When Y3Cu2Zn intermetallic (P4/mmm) is calculated with r2SCAN, the ⟨V_Bader⟩(Y) is 17.0 Å^3, the ⟨V_Bader⟩(Cu) is 25.3 Å^3 and the ⟨V_Bader⟩(Zn) is 26.5 Å^3.
We ran r2SCAN on beta-YB3H12 and found that its ⟨V_Bader⟩(Y) is 13.3 Å^3, its ⟨V_Bader⟩(B) is 3.4 Å^3 and its ⟨V_Bader⟩(H) is 9.5 Å^3.
We ran r²SCAN+rVV10 on CsMgCl3 (cesium magnesium chloride) (P6_3/mmc) and found that its ⟨V_Bader⟩(Cs) is 36.8 Å^3, its ⟨V_Bader⟩(Mg) is 5.3 Å^3 and its ⟨V_Bader⟩(Cl) is 31.6 Å^3.
When PdP2O6 (Pmna) is calculated with r2SCAN, the ⟨V_Bader⟩(Pd) is 20.6 Å^3, the ⟨V_Bader⟩(P) is 2.9 Å^3 and the ⟨V_Bader⟩(O) is 15.9 Å^3.
We ran r2SCAN on NbCo4Ir intermetallic (F-43m) and found that its ⟨V_Bader⟩(Nb) is 12.7 Å^3, its ⟨V_Bader⟩(Co) is 10.7 Å^3 and its ⟨V_Bader⟩(Ir) is 18.8 Å^3.
We ran r²SCAN+U on MnFe3Cr2(PO4)6 (P1) and found that its ⟨V_Bader⟩(Mn) is 7.7 Å^3, its ⟨V_Bader⟩(Fe) is 7.5 Å^3, its ⟨V_Bader⟩(Cr) is 8.8 Å^3, its ⟨V_Bader⟩(P) is 2.8 Å^3 and its ⟨V_Bader⟩(O) is 14.7 Å^3.
We ran r2SCAN on FeZnCu4Ge2S8 (Amm2) and found that its ⟨V_Bader⟩(Cu) is 13.5 Å^3, its ⟨V_Bader⟩(Zn) is 13.1 Å^3, its ⟨V_Bader⟩(Fe) is 13.1 Å^3, its ⟨V_Bader⟩(Ge) is 13.5 Å^3 and its ⟨V_Bader⟩(S) is 23.5 Å^3.
We ran r2SCAN on CaPdCuSi2 (I-4m2) and found that its ⟨V_Bader⟩(Ca) is 13.0 Å^3, its ⟨V_Bader⟩(Pd) is 20.5 Å^3, its ⟨V_Bader⟩(Cu) is 14.8 Å^3 and its ⟨V_Bader⟩(Si) is 17.8 Å^3.